Simulation summary

GGA-PBE predicts that CsCl-type CaPd (Pm-3m) has a single-crystal elastic constant C44 of 26.64 GPa, an intraband plasma frequency ωp (isotropic average) of 4.698 eV, a bulk resistivity × MFP, directional mean of 16.72 10⁻¹⁶ Ω m², a Poisson's ratio from the Hill-averaged bulk and shear moduli of 0.332, a polycrystalline longitudinal sound velocity of 3.909 km s⁻¹ and a S-wave velocity of the polycrystalline material of 1.961 km s⁻¹. LDA predicts that rock-salt strontium selenide (Fm-3m) has a single-crystal elastic constant C44 of 22.13 GPa, a Poisson's ratio from the Hill-averaged bulk and shear moduli of 0.240, a polycrystalline longitudinal sound velocity of 4.375 km s⁻¹, a S-wave velocity of the polycrystalline material of 2.558 km s⁻¹ and a θD from the mean sound velocity of 275.9 K. PET-OMAD-S (machine-learned potential) predicts that ScCu2 (I4/mmm) has a single-crystal elastic constant C44 of 60.06 GPa and a Poisson's ratio from the Hill-averaged bulk and shear moduli of 0.311. GGA-PBEsol predicts that Ge3Si (P-4m2) (+3% biaxial strain in the (001) plane) has a single-crystal elastic constant C44 of 61.41 GPa, a strain energy per atom of 15.88 meV/atom, a mean biaxial stress (tension positive) of 3.677 GPa, a Poisson's ratio from the Hill-averaged bulk and shear moduli of 0.189, a polycrystalline longitudinal sound velocity of 5.323 km s⁻¹ and a S-wave velocity of the polycrystalline material of 3.298 km s⁻¹. GGA-PBEsol gives half-Heusler MgCuBi (F-43m) a single-crystal elastic constant C44 of 35.16 GPa, a Poisson's ratio from the Hill-averaged bulk and shear moduli of 0.288, a polycrystalline longitudinal sound velocity of 3.720 km s⁻¹, a S-wave velocity of the polycrystalline material of 2.030 km s⁻¹ and a θD from the mean sound velocity of 243.5 K. PET-OMAD-S (machine-learned potential) gives KBiS2 (R-3m) a single-crystal elastic constant C44 of 26.14 GPa, a Poisson's ratio from the Hill-averaged bulk and shear moduli of 0.245, a polycrystalline longitudinal sound velocity of 3.848 km s⁻¹, a S-wave velocity of the polycrystalline material of 2.236 km s⁻¹ and a θD from the mean sound velocity of 247.5 K. r²SCAN predicts that ZnLa (Pm-3m) (on the lattice of MgLa) has a single-crystal elastic constant C44 of 19.94 GPa, an intraband plasma frequency ωp (isotropic average) of 3.823 eV, a bulk resistivity × MFP, directional mean of 14.94 10⁻¹⁶ Ω m², a Poisson's ratio from the Hill-averaged bulk and shear moduli of 0.182, a polycrystalline longitudinal sound velocity of 2.950 km s⁻¹ and a S-wave velocity of the polycrystalline material of 1.840 km s⁻¹. MACE-MPA-0 (machine-learned potential) gives TiMoSiC (P6_3mc) a single-crystal elastic constant C44 of 108.2 GPa, a Poisson's ratio from the Hill-averaged bulk and shear moduli of 0.258, a polycrystalline longitudinal sound velocity of 7.007 km s⁻¹, a S-wave velocity of the polycrystalline material of 4.000 km s⁻¹ and a θD from the mean sound velocity of 566.1 K. GGA-PBEsol gives Sn3Se2Te (P-3m1) a single-crystal elastic constant C44 of 50.45 GPa, a Poisson's ratio from the Hill-averaged bulk and shear moduli of 0.257, a polycrystalline longitudinal sound velocity of 3.829 km s⁻¹, a S-wave velocity of the polycrystalline material of 2.191 km s⁻¹ and a θD from the mean sound velocity of 239.1 K. MACE-MPA-0 (machine-learned potential) predicts that In2GaAlO4 (P-6m2) has a single-crystal elastic constant C44 of 35.37 GPa. When ZnS (F-43m) is measured, the C44 is 44.83 GPa (cubic, single crystal, 300 K, ultrasonic), the Poisson's ratio is 0.31 (sphalerite), the longitudinal speed of sound is 5.38 km/s (sphalerite), the transverse speed of sound is 2.56 km/s (sphalerite) and the Debye temperature is 350 K (zinc blende, from elastic constants). GGA-PBEsol gives cubic zinc sulphide a single-crystal elastic constant C44 of 48.11 GPa, a Poisson's ratio from the Hill-averaged bulk and shear moduli of 0.307, a polycrystalline longitudinal sound velocity of 5.442 km s⁻¹, a S-wave velocity of the polycrystalline material of 2.869 km s⁻¹ and a θD from the mean sound velocity of 356.3 K. MACE-MPA-0 (machine-learned potential) predicts that Sr2HfNbO6 (P4/mmm) has a single-crystal elastic constant C44 of 63.43 GPa.